Simulation summary

r2SCAN run on cubic sodium zirconium titanium nitride (NaZrTi₆N₈) (space group #225) finished: unit cell volume = 640.6 Å³, number of atoms in the cell = 64
r2SCAN+rVV10 run on NbXeF7 (space group P21/c) finished: unit cell volume = 614.5 Å³, number of atoms in the cell = 36, volume per atom = 17.07 Å³